Computed values

We ran r2SCAN+U+rVV10 on Fe2SnBr6Cl2 (#147) and found that its computed E_g (1L) is 1.61 eV, its computed smallest direct gap of the isolated layer is 1.71 eV and its computed monolayer band gap with spin-orbit coupling is 1.52 eV. When TaTcS4 (Pm) is calculated with HSE06, the computed E_g (1L) is 1.40 eV. We ran HSE06 on MnSb2F8 (#12) and found that its computed E_g (1L) is 5.25 eV. We ran r2SCAN+rVV10 on TaPtTe5 (#63) and found that its computed E_g (1L) is 0.00 eV. When BaAg2RuBr8 (#2) is calculated with r2SCAN+rVV10, the computed E_g (1L) is 0.35 eV and the computed smallest direct gap of the isolated layer is 0.36 eV. When CrOF (#63) is calculated with HSE06, the computed E_g (1L) is 4.11 eV. When SnS (Pnma) is calculated with HSE06, the computed E_g (1L) is 2.22 eV.